When Ba3GaO (Pnma) is calculated with r²SCAN+rVV10, the states at the Fermi level per eV per atom of its element (Ba 5d) is 0.64, the states at the Fermi level per eV per atom of its element (Ga 4s) is 0.018, the states at the Fermi level per eV per atom of its element (Ga 4p) is 1.96 and the states at the Fermi level per eV per atom of its element (O 2p) is 0.018. We ran DFT (PBEsol) on cubic PbSe (lead monoselenide) (Pm3̄m, #221) (under an applied pressure of 2 GPa) (remark: doubtful) and found that its density of states within about 0.2 eV of the Fermi level is 0.495 states/eV per atom. We ran CAM-B3LYP on monoclinic Cd₆SeS₃Te₂ (C2, #5) (+2.4% shear deformation between [100] and [010]) and found that its calculated smallest direct gap is 4.071 eV. We ran r2SCAN meta-GGA on rhombohedral BaCa₆Mg₆ (R3m, #160) and found that its formation energy is -0.05 eV per atom. When SrGa2As2 (P2/m) is calculated with r²SCAN+SOC (remark: The undoped crystal's own electrons and holes change the coefficient by 10 μV/K or more up to 10¹⁹ per cm³ at 900 K, and the second set's often at heavier doping and lower temperature too. Those values hang on the gap, and on giving electrons and holes the same relaxation time. r2SCAN usually makes a gap too narrow. HSE06 gives these bands a gap of 0.83 eV), the undoped Seebeck coefficient (third, 300 K) is -564 μV/K, the undoped Seebeck coefficient (third, 600 K) is -386 μV/K and the undoped Seebeck coefficient (third, 900 K) is -345 μV/K. We ran DFT-LDA on C28H14I2N4 (P-1) (remark: doubtful: it includes the strain energy of another functional's geometry) and found that its formation energy is 0.06 eV per atom. When the Ir₂P(100) (Fm3̄m)/Ge(100) (Fd3̄m) interface is calculated with r²SCAN+rVV10 with HSE06 band edges (remark: this method failed a lab check: a barrier's change between two metals on one substrate), the electron barrier is 0.38 eV and the hole barrier is 0.29 eV. When the (121) face of tetragonal BeGa₂SiAs₄ (I4̄, #82) is calculated with r2SCAN meta-GGA, the surface energy is 0.99 J/m². We ran r²SCAN+rVV10 on SrBi (P4/mmm) and found that its states at Fermi level with spin-orbit coupling is 0.66 per eV per atom. When olivine-type dicalcium germanate is calculated with r2SCAN meta-GGA, the electronic permittivity is 3.01, the lowest optical vibration at Γ is 70 cm⁻¹ and the highest vibration at Γ, with the longitudinal shift is 800 cm⁻¹. We ran r2SCAN meta-GGA on the point defect Hf_U in cubic UNi₄Zn (F4̄3m, #216) (1-in-4 replacement) and found that its substitution energy is -1.14 eV. When orthorhombic ScPS (Pnma, #62) is calculated with r2SCAN meta-GGA, the nearest neighbours (P–P) is 2.27 Å and the nearest neighbours (Sc–S) is 2.63 Å.